First-principles data

Formula, Functional, Remark, Result
Al0.1875Ga0.8125As0.875P0.125–GaAsP (43.75% P) heterointerface on a (110) GaAs substrate, HSE06 + spin-orbit coupling, -, electron barrier from the first layer into the second -0.020 eV; hole barrier from the first layer into the second -0.004 eV; theoretical first layer's gap 1.615 eV; theoretical second layer's gap 1.591 eV
β-(Al0.25Ga0.75)2O3–β-AlGaO3 heterointerface on a (010) β-Al0.25Ga1.75O3 substrate, a dielectric-dependent hybrid + spin-orbit coupling, -, electron barrier from the first layer into the second 0.608 eV; theoretical first layer's gap 5.513 eV; theoretical second layer's gap 6.194 eV
potassium niobate–K0.5Ag0.5NbO3 heterointerface on a (001) K0.5Ag0.5NbO3 substrate, a dielectric-dependent hybrid + spin-orbit coupling, this method failed a lab check: barrier for electrons, electron barrier from the first layer into the second 0.075 eV
lead titanate–Ba0.5Pb0.5Sn0.25Ti0.75O3 heterointerface on a (001) PbTiO3 substrate, a dielectric-dependent hybrid + spin-orbit coupling, this method failed a lab check: barrier for electrons, electron barrier from the first layer into the second -0.047 eV
AlGaN (87.5% Al)–aluminum nitride heterointerface on a (0001) AlN substrate, HSE06 + spin-orbit coupling, -, electron barrier from the first layer into the second 0.272 eV; theoretical first layer's gap 5.327 eV; theoretical second layer's gap 5.636 eV
GaAsSb (43.75% Sb)–aluminum phosphide heterointerface on a (001) Al0.0625Ga0.9375As substrate, HSE06 + spin-orbit coupling, -, electron barrier from the first layer into the second -0.508 eV; hole barrier from the first layer into the second 1.52 eV; theoretical first layer's gap 0.868 eV; theoretical second layer's gap 1.88 eV
SiGe (18.75% Ge)–germanium heterointerface on a (110) Si substrate, HSE06 + spin-orbit coupling, -, electron barrier from the first layer into the second 0.105 eV; hole barrier from the first layer into the second -0.887 eV; theoretical first layer's gap 0.955 eV; theoretical second layer's gap 0.173 eV
In0.875Ga0.125As0.4375Sb0.5625–aluminum antimonide heterointerface on a (001) InAs substrate, HSE06 + spin-orbit coupling, -, electron barrier from the first layer into the second 1.019 eV; hole barrier from the first layer into the second 0.318 eV; theoretical first layer's gap 0.082 eV; theoretical second layer's gap 1.419 eV